Computed values

- CdBrCl (P21/c, #14): r²SCAN+rVV10 total spin moment 0.00 μB/formula unit
- FeCoPt (P3m1, #156): DFT-r2SCAN (remark: another spin order may be lower) total spin moment 5.12 μB/formula unit
- MnNi5 (Cmmm, #65): DFT-HSE06 total spin moment 7.74 μB/formula unit
- nickel(II) oxide (R-3m, #166): PBEsol+SOC total spin moment 0.00 μB/formula unit
- molybdenum tetrafluoride (I4/m, #87): r²SCAN+U+rVV10 total spin moment 0.00 μB/formula unit
- Cu3BiO4 (P63/mmc, #194): HSE06+D3(BJ) (remark: doubtful; another spin order may be lower) total spin moment 2.0 μB/formula unit
- AgCuVF8 (P-1, #2): r²SCAN+U total spin moment 0.00 μB/formula unit
- Y2FeCo3 (R-3m, #166): MS2 total spin moment 4.69 μB/formula unit
- Sr2InPuO6 (P21/c, #14): r²SCAN+U total spin moment 3.0 μB/formula unit
- CsTaO2Cl2 (P-62m): r²SCAN+rVV10 total spin moment 0.00 μB/formula unit
- borane (P63/m, #176): r²SCAN+rVV10 total spin moment 0.00 μB/formula unit
- Ca7AgV8O16 (C2, #5): DFT-HSE06 (remark: the magnetic order is undecided) total spin moment 1.00 μB/formula unit
- GaAlSeS2 (P-3m1, #164): r²SCAN+rVV10 total spin moment 0.00 μB/formula unit
- CoPdTiO6 (P2/c): r²SCAN+U total spin moment 0.00 μB/formula unit
- VTi2S2Se4 (P3m1, #156): v2-sregTM (remark: another spin order may be lower) total spin moment 1.01 μB/formula unit
- PbIn6I10 (P-31c, #163): r²SCAN+rVV10 total spin moment 0.00 μB/formula unit
- Fe3AlNi2 (P3m1, #156): PBEsol+SOC (remark: another spin order may be lower) total spin moment 7.96 μB/formula unit
- BaInGa (P63mc, #186): DFT-r2SCAN total spin moment 0.00 μB/formula unit
- Ca6PbSn2 (P-3m1, #164): DFT-r2SCAN total spin moment 0.00 μB/formula unit
- GdCuCd (P-62m, #189): DFT-PBEsol (remark: another spin order may be lower) total spin moment 7.21 μB/formula unit
- Na14Cd3Sb4O20 (P-1): DFT-r2SCAN total spin moment 0.00 μB/formula unit
- W7Co (Cmmm, #65): DFT-r2SCAN (remark: another spin order may be lower) total spin moment 2.22 μB/formula unit
- IrGe (Pnma): DFT-r2SCAN total spin moment 0.00 μB/formula unit
- CoAu6Al (P4/mmm, #123): TASK (remark: not the ground state) total spin moment 0.00 μB/formula unit